{"formula": "WNbTaC3", "sg": "P-6", "xc": "PBE", "unit cell volume [Å³]": 71.05, "number of formula units Z": 1, "volume per atom [Å³]": 11.84}
{"formula": "Co3Mn", "sg": "Fm-3m", "xc": "r2SCAN", "volume of the unit cell (Z = 4) [Å³]": 184.2}
{"formula": "AlAu6Ba", "sg": "P4/mmm", "xc": "r2SCAN", "unit cell volume [Å³]": 174.3, "number of atoms in the cell": 8, "volume per atom [Å³]": 21.79}
{"formula": "Tm2O3", "sg": "Ia-3", "xc": "r2SCAN", "cell volume (Z = 16) [Å³]": 1120}
{"formula": "BiRuMnP3", "sg": "Pm", "xc": "r2SCAN", "volume of the unit cell [Å³]": 97.05, "number of formula units Z": 1}
{"formula": "PtGeTe", "sg": "P213", "xc": "PBEsol", "cell volume [Å³]": 244.6, "number of formula units Z": 4}
{"formula": "In4N2PAs", "sg": "Pmm2", "xc": "HISS", "conventional cell volume [Å³]": 161.5, "number of formula units Z": 1}
{"formula": "MoSrSe4", "sg": "I41/amd", "xc": "HSE06", "volume of the unit cell [Å³]": 803.5, "number of formula units Z": 4}
{"formula": "AuBa4PTeS", "sg": "Pm", "xc": "HSE06", "volume of the conventional unit cell (16 atoms) [Å³]": 600.2, "volume per atom [Å³]": 37.51}
{"formula": "PdYLiSi", "sg": "F-43m", "xc": "r2SCAN", "cell volume (16 atoms) [Å³]": 266.1}
{"formula": "SnGa2CsGe3Te2", "sg": "Amm2", "xc": "r2SCAN", "volume of the conventional unit cell [Å³]": 546.8, "number of atoms in the cell": 18}
{"formula": "NiCsBr3", "sg": "P63/mmc", "xc": "r2SCAN", "volume of the unit cell (10 atoms) [Å³]": 311.5}
{"formula": "MnFe3PtPd", "sg": "Pmm2", "xc": "r2SCAN", "remark": "doubtful", "cell volume V (Z = 1) [Å³]": 82.49}
{"formula": "Al2ZnO4 spinel", "xc": "r2SCAN", "unit cell volume [Å³]": 527.5, "number of atoms in the cell": 56}
{"formula": "Gd7ScSi6O24", "sg": "R3", "xc": "r2SCAN", "cell volume V (hexagonal axes) [Å³]": 1441, "number of atoms in the cell": 114}
{"formula": "Ta8Si3C", "sg": "P422", "xc": "HSE06", "unit cell volume [Å³]": 182.7, "number of atoms in the cell": 12}